Simulation summary

We ran DFT (r2SCAN) on MnCoPtAl (F-43m) and found that its net magnetization is 1.3 μ_B/atom. When tetragonal Ba5OSe4 (I4) is calculated with r2SCAN+rVV10, the electron DOS mass m_de is 0.76 m0, the effective conduction band density of states (300 K) is 1.7e+19 per cm³, the energy separation to the next conduction band is 0.35 eV, the hole effective mass is 0.97 m0, the valence-band density-of-states effective mass is 2.5 m0 and the hole effective density of states (Nv) at 300 K is 9.9e+19 per cm³.